First-principles data

BaPd₂P₂ (I4/mmm), wavelength: 633, thickness: 10; r2SCAN, from the optical spectrum; plasma energy of the free electrons 4.73 eV
Cr₂TcAlSi₅ (I4mm); r2SCAN meta-GGA; formation energy -0.4 eV per atom
Ni₂O₃ (R3̄), transition: Curie; PBE force theorem; Curie-Weiss temperature by the force theorem -240 K
Y₃AsS₂ (Immm), wavelength: 633, thickness: 200; PBEsol, for the best-conducting or the mean polarisation; energy of the lowest plasmon for the best-conducting or the mean polarisation 1.91 eV
Ta₄PtP (P4/mcc); r2SCAN meta-GGA; density 15.96 g/cm³; energy above competing phases 103 meV/atom; cohesive energy 7.39 eV/atom; states at Fermi level 0.81 per eV per atom
Na₂LaGdTe₄ (R3̄m); r2SCAN+rVV10; largest atomic moment 7.03 μB; magnetisation 0.00 T; lead of parallel spins over the best other order -1 meV per magnetic atom
Y₂CS (R3̄m); HSE06, on the structure from r2SCAN; electronic permittivity in HSE06 11.36
CrVI₃Cl (C2/c); r2SCAN+U+rVV10; formation energy -0.8 eV per atom
AlIn₃As₂Sb₂ on InAs (ε = +0.8%) with cation-first stacking; VASP (LAK) (remark: positive if it keeps its carrier in the second material); valence band offset -0.294 eV; conduction band offset 0.366 eV
zinc-blende GaN (F4̄3m); DFT (PBE); density 5.91 g/cm³; energy above competing phases 5 meV/atom; cohesive energy 4.39 eV/atom; vs experiment: density = 6.095 g/cm³ (zincblende); GaN (wurtzite, P63mc): cohesive energy = 4.48 eV per atom
Th₃O₄TeSe (I4mm); r2SCAN meta-GGA; shear modulus 54 GPa; Young's modulus 133 GPa
KTh₂V₃O₁₂ (I4₁/a); r2SCAN meta-GGA; magnetic moment 0.0 μB per atom